Calculated properties

- Ni4GeSi3 (space group R3, no. 146): DFT-PBEsol volume of the unit cell (hexagonal axes) 278.0 Å³, number of atoms in the cell 24, volume per atom 11.58 Å³
- ramsdellite-type TiO2: DFT-r2SCAN volume of the unit cell 136.6 Å³, number of formula units Z 4
- BaVO2(PO4) (space group P2_1/c, no. 14): DFT-r2SCAN volume of the unit cell 496.8 Å³, number of atoms in the cell 36
- Mg3HgTeSe3 (space group Ima2, no. 46): mBEEF volume of the unit cell 916.2 Å³, number of formula units Z 4
- BiSbSeTe2 (space group P2/m, no. 10): DFT (LDA) volume of the unit cell 300.6 Å³, number of atoms in the cell 10
- Bi2CuPtO6 (space group P2_1/c, no. 14): DFT-r2SCAN volume of the unit cell 261.6 Å³, number of formula units Z 2
- In3GaN2As2 (space group Cmm2, no. 35): N12 volume of the unit cell 315.4 Å³, number of formula units Z 2
- Ti4CuAg5 (space group Amm2, no. 38): DFT-PBEsol volume of the unit cell 322.5 Å³, number of formula units Z 2, volume per atom 16.12 Å³
- Pb4Sn3Se7 (space group R3m, no. 160): SevenNet-0 (machine-learned potential) volume of the unit cell (hexagonal axes, 42 atoms) 1222 Å³
- Nb5Sn (space group Cmmm, no. 65): DFT-r2SCAN volume of the unit cell 222.3 Å³, number of formula units Z 2
- Rb2AgAuSe2 (space group P-6m2, no. 187): PET-MAD-S 1.6+D3(BJ) (machine-learned potential) volume of the unit cell 172.3 Å³, number of formula units Z 1
- RuIrO4 (space group Cmmm, no. 65): r2SCAN+rVV10 volume of the unit cell (12 atoms) 125.4 Å³
- SrCd2Sb2 (space group P-3m1, no. 164): r2SCAN+rVV10 volume of the unit cell (5 atoms) 151.1 Å³, volume per atom 30.21 Å³
- Cs4SeSO6 (space group P3m1, no. 156): SevenNet-l3i5 (machine-learned potential) volume of the unit cell (12 atoms) 302.3 Å³
- FeSi-type OsSi (space group P2_13, no. 198): MACE-MPA-0 (a learned potential that was trained on PBE), at its own relaxed structure and not DFT's volume of the unit cell (8 atoms) 107.6 Å³, volume per atom 13.45 Å³
- BaPtNi (space group Imma, no. 74): HISS+SOC volume of the unit cell (Z = 4) 232.9 Å³
- La2TaRu3 (space group R-3m, no. 166): r2SCAN+rVV10 volume of the unit cell (hexagonal axes) 356.2 Å³, number of formula units Z 3
- BaBi2O6 (space group P-31m, no. 162): r2SCAN+rVV10 volume of the unit cell (Z = 1) 155.0 Å³, volume per atom 17.22 Å³
- zinc-blende BeS: DFT-PBEsol volume of the unit cell 113.3 Å³, number of atoms in the cell 8
- MgZr3Pd12 (space group P4/mmm, no. 123): DFT-r2SCAN volume of the unit cell 253.3 Å³, number of formula units Z 1
- CsTl2Bi (space group Pmmn): r2SCAN+rVV10 volume of the unit cell 312.7 Å³, number of atoms in the cell 8
- SrCaF4 (space group R-3m): PET-OMAD-S (machine-learned potential) volume of the unit cell (hexagonal axes) 262.3 Å³, number of formula units Z 3
- In3Al2Sb5 (space group I-4m2, no. 119): DFT-r2SCAN volume of the unit cell 655.9 Å³, number of formula units Z 2
- Bi4Sb2Se9 (space group P-1, no. 2): r2SCAN+D3(BJ) volume of the unit cell (15 atoms) 427.1 Å³